glassy SiYBOx (Si:Y:B = 40:32:28) by r2SCAN with HSE06's shift (remark: a learned potential made the glass) → calculated optical band gap (Tauc) 6.496 eV, optical constant n at 633 nm 1.667
tetragonal Ti2Nb (space group I4/mmm, no. 139), (001) slab, 4.4 Å slab by HISS → calculated bandgap 0.0 eV; vs experiment: bulk Ti2Nb (phase not stated): band gap = 0 eV (a metal, no gap)
orthorhombic VMn3Ru4 (space group Pmmm, no. 47) by DFT (r2SCAN) → bulk modulus B_0 216 GPa
orthorhombic CsKAgF5 (space group Pmmm, no. 47) by PET-MAD-S 1.6 (machine-learned potential) → elastic-constant Debye temperature T_D 158.3 K
monoclinic ordered CdSiAs1.5P0.5 (space group C2, no. 5), (11-1) slab by DFT (r2SCAN) → γ_surf 0.7 J m⁻²
monoclinic Tl2InP2S7 (space group C2/m, no. 12) by r2SCAN+rVV10 → electron effective mass along a direction 5° from [001] 0.79 m₀, electron effective mass m_e* along the b direction 0.81 m₀, m_e* at 5° from the (100) plane normal 1.6 m₀
orthorhombic rhodium diselenide (space group Pnnm, no. 58) by DFT (r2SCAN) → 4d-projected local density of states at the Fermi level per eV per rhodium atom 0.98, 4p-projected local density of states at the Fermi level per eV per selenium atom 0.56
orthorhombic UIrGe2 (space group Immm, no. 71) by DFT (r2SCAN) → modulus of elasticity in shear 59.0 GPa, modulus of elasticity 154 GPa, Poisson coefficient 0.31, D_calc 12.4 g/cm^3, modulus of hydrostatic compression 134 GPa, elastic anisotropy (universal index) 0.39